Simulation summary

formula, symmetry, case, method, logarithmically averaged phonon energy ħω_log [meV], "clean-limit λL (r2SCAN, SOC-corrected where applicable) [nm]", "intrinsic coherence length ξ0 (r²SCAN, SOC-corrected where applicable) [nm]", "superconducting gap variation across the Fermi surface (r2SCAN, SOC-corrected where applicable) [%]", "λ × mean-squared phonon energy from r2SCAN (SOC correction included, if any) [meV²]"
ScB2C2, P4/mbm, spin-orbit: if heavy, DFT (r2SCAN), 34.3, 49, 543, 47, 1013